First-principles data

r2SCAN gives Rh2GeBi [Pmc21] an energy above hull of 81 meV/atom, a cohesive energy of 4.59 eV/atom, a states at Fermi level of 0.18 per eV per atom, an unenhanced Sommerfeld coefficient of 1.68 mJ/(mol K²), a density of 11.14 g/cm³ and a formation energy with spin-orbit coupling of -0.283 eV/atom. r2SCAN gives Sc3NSe [Cmcm] an energy above hull of 63 meV/atom, a cohesive energy of 5.43 eV/atom, a states at Fermi level of 0.57 per eV per atom, an unenhanced Sommerfeld coefficient of 6.70 mJ/(mol K²) and a density of 4.63 g/cm³. r2SCAN gives Ba2SrSbO6 [Fm-3m] an energy above hull of 61 meV/atom, a cohesive energy of 5.00 eV/atom, a states at Fermi level of 0.56 per eV per atom, an unenhanced Sommerfeld coefficient of 13.2 mJ/(mol K²), a density of 5.85 g/cm³ and a formation energy with spin-orbit coupling of -2.450 eV/atom. r2SCAN predicts that Sc3RuSi3 [C2/m] has an energy above hull of 9 meV/atom, a cohesive energy of 5.54 eV/atom, a states at Fermi level of 0.42 per eV per atom, an unenhanced Sommerfeld coefficient of 6.93 mJ/(mol K²) and a density of 4.36 g/cm³. r2SCAN predicts that VCrGaN [P-3m1] has an energy above hull of 75 meV/atom, a cohesive energy of 4.61 eV/atom, a states at Fermi level of 0.59 per eV per atom, an unenhanced Sommerfeld coefficient of 5.52 mJ/(mol K²) and a density of 6.60 g/cm³. r2SCAN predicts that Fe6PdPt [Cmmm] has an energy above hull of 61 meV/atom, a cohesive energy of 4.81 eV/atom, a states at Fermi level of 0.60 per eV per atom, an unenhanced Sommerfeld coefficient of 11.28 mJ/(mol K²), a density of 10.18 g/cm³ and a formation energy with spin-orbit coupling of -0.090 eV/atom. r2SCAN predicts that Fe3Ni4Pt [Pmma] has an energy above hull of 51 meV/atom, a cohesive energy of 4.92 eV/atom, a states at Fermi level of 0.52 per eV per atom, an unenhanced Sommerfeld coefficient of 9.84 mJ/(mol K²), a density of 10.59 g/cm³ and a formation energy with spin-orbit coupling of -0.135 eV/atom. r2SCAN predicts that MnRhGa2 [P4/mmm] has an energy above hull of 73 meV/atom, a cohesive energy of 4.01 eV/atom, a states at Fermi level of 0.45 per eV per atom, an unenhanced Sommerfeld coefficient of 4.24 mJ/(mol K²) and a density of 8.85 g/cm³. r2SCAN predicts that Zr2V2Co15 [R-3m] has an energy above hull of 49 meV/atom, a cohesive energy of 4.91 eV/atom, a states at Fermi level of 0.81 per eV per atom, an unenhanced Sommerfeld coefficient of 36.1 mJ/(mol K²) and a density of 8.37 g/cm³. r2SCAN predicts that Pd3Bi2Sb [Cmcm] has an energy above hull of 0.0 meV/atom, a cohesive energy of 3.58 eV/atom, a states at Fermi level of 0.44 per eV per atom, an unenhanced Sommerfeld coefficient of 6.24 mJ/(mol K²), a density of 10.84 g/cm³ and a formation energy with spin-orbit coupling of -0.310 eV/atom. r2SCAN+rVV10 gives Cd2Sn2Sb3As [C2] an energy above hull of 9 meV/atom, a cohesive energy of 2.71 eV/atom, a states at Fermi level of 0.002 per eV per atom, an unenhanced Sommerfeld coefficient of 0.048 mJ/(mol K²), a density of 5.73 g/cm³ and a formation energy with spin-orbit coupling of -0.077 eV/atom. r2SCAN predicts that chi-Mo5Re24 has an energy above hull of 0.0 meV/atom, a cohesive energy of 7.24 eV/atom, a states at Fermi level of 0.94 per eV per atom, an unenhanced Sommerfeld coefficient of 64.4 mJ/(mol K²), a density of 18.71 g/cm³ and a formation energy with spin-orbit coupling of -0.019 eV/atom.